First-principles data

Compound; Symmetry; Method; Remark; Result
Ag2Te3Ti; C2/m; r2SCAN+rVV10; -; "energy above hull 42 meV/atom; cohesive energy 3.54 eV/atom; density 6.84 g/cm³; formation energy with spin-orbit coupling -0.408 eV/atom"
C28H40N2; P-1; r2SCAN+rVV10; -; "energy above hull 99 meV/atom; cohesive energy 4.65 eV/atom; density 1.14 g/cm³"
K2Pt(CN)6 (potassium hexacyanoplatinate(IV)); P-31m; DFT-r2SCAN; -; "energy above hull 193 meV/atom; cohesive energy 5.47 eV/atom; density 2.23 g/cm³; formation energy with spin-orbit coupling -0.015 eV/atom"
CdO8P2Th; P-1; DFT-r2SCAN; -; "energy above hull 0.0 meV/atom; cohesive energy 5.84 eV/atom; density 6.25 g/cm³; formation energy with spin-orbit coupling -2.793 eV/atom"
Be2SeTe; P-4m2; DFT-r2SCAN; -; "energy above hull 42 meV/atom; cohesive energy 3.76 eV/atom; density 4.69 g/cm³; formation energy with spin-orbit coupling -0.653 eV/atom"
YOBr (yttrium oxybromide); R-3m; r2SCAN+rVV10; -; "energy above hull 20 meV/atom; cohesive energy 6.14 eV/atom; density 4.92 g/cm³"
Al4La12Mn3Se28; P1; r2SCAN+rVV10; -; "energy above hull 12 meV/atom; cohesive energy 5.10 eV/atom; density 5.64 g/cm³"
I12Mg5V; C2/m; r2SCAN+U+rVV10; -; "energy above hull 0.0 meV/atom; density 4.60 g/cm³; formation energy with spin-orbit coupling -1.130 eV/atom"
Li2Mo(PO4)2; Cc; r2SCAN+U; -; "energy above hull 24 meV/atom; density 2.97 g/cm³"
RaYbAgSe3; Cmcm; r2SCAN+rVV10; One compound that might be among its lowest competing phases, RaYb2Se4 (structure by analogy, space group Pnma, with 28 atoms in its primitive cell), went uncalculated, so the energy above the hull may be too low; energy above hull 0.0 meV/atom
AgF6Mn; I4/mmm; r2SCAN+U; -; "energy above hull 58 meV/atom; density 3.62 g/cm³"
I8Pt3; P4_12_12; r2SCAN+rVV10; -; "energy above hull 0.0 meV/atom; cohesive energy 2.91 eV/atom; density 7.29 g/cm³; formation energy with spin-orbit coupling -0.151 eV/atom"